compound  symmetry  system  theory  remark  result
AgZn2GaO4  I-42m  Ag on Zn's site  HSE  further charges may be stable  acceptor ionization energy (0/-1) 0.93 eV; charge-state transition level (0/-1) under the CBM 0.72 eV
Tl2Mg12Cd4InAlSe18  Pm  -  SCAN  -  net magnetization 0.00 Bohr magnetons per atom
chalcopyrite BeSnAs$_{2}$  -  -  r2SCAN + spin-orbit coupling  The undoped crystal's own electrons and holes change the coefficient by 10 μV/K or more up to 10¹⁸ per cm³ at 900 K, and the second set's often at heavier doping and lower temperature too. Those values hang on the gap, and on giving electrons and holes the same relaxation time. r2SCAN usually makes a gap too narrow. HSE06 gives these bands a gap of 1.22 eV  thermoelectric power of the undoped crystal parallel to the a axis at 600 K -173 μV K⁻¹; thermoelectric power of the undoped crystal parallel to the a axis at 900 K -123 μV K⁻¹; intrinsic c-axis thermopower at 600 K 541 μV K⁻¹; intrinsic c-axis thermopower at 900 K 369 μV K⁻¹
TiNb$_{6}$Rh  Cmmm, #65  -  r²SCAN  -  site-resolved magnetic moment (Ti) 0.36 Bohr magnetons
Ti$_{2}$FeCo  Fm$\bar{3}$m, #225  -  r²SCAN  -  reflectance at a wavelength of 450 nm 51 %; reflectance at a wavelength of 550 nm 53 %; reflectance at a wavelength of 633 nm 55 %; reflectance at a wavelength of 650 nm 55 %
BeZn$_{3}$SeTe$_{3}$  Cm, #8  (010) surface plane, 4.1 Å film  GGA-PBEsol  -  VBM depth below vacuum 5.77 eV
La2SiBr2  P-3m1  -  r2SCAN+rVV10  -  formation enthalpy -1.63 eV/atom
phe-BeP$_{2}$N$_{4}$  -  -  r²SCAN  -  electron eff. mass (ab plane) 2.0 m_e; m$_{e}$*[001] 0.46 m_e
Mg2CuN  Cmcm  -  r²SCAN  -  elastic constant C$_{11}$ 182 GPa; elastic constant C$_{12}$ 54.1 GPa; elastic constant C$_{13}$ 43.0 GPa; elastic constant C$_{22}$ 90.6 GPa; elastic constant C$_{23}$ 49.0 GPa; elastic constant C$_{33}$ 179 GPa
Ni$_{3}$PtO$_{2}$(BO$_{3}$)$_{2}$  C2/m, #12  -  r2SCAN+U  -  shear elastic modulus 75.3 GPa; Young's modulus E 198 GPa; Poisson ratio 0.32; mass density 6.42 g/cm3; bulk modulus −V(∂P/∂V) 178 GPa; Ranganathan–Ostoja-Starzewski anisotropy index 0.72
PdAs2F8  C2/m  -  r2SCAN+rVV10  -  avg. Bader vol. (Pd) 17.5 Å^3; avg. Bader vol. (As) 13.9 Å^3; avg. Bader vol. (F) 14.4 Å^3
HoRu2SiC  Cmcm  -  r²SCAN  -  imaginary part of the dielectric constant due to interband transitions at 3 eV 16; imaginary part of the dielectric constant due to interband transitions at 5 eV 8.4